crystal; space group; theory; unit cell volume [Å³]; number of atoms in the cell
SiO₂; No. 70; BLYP; 689.5; 48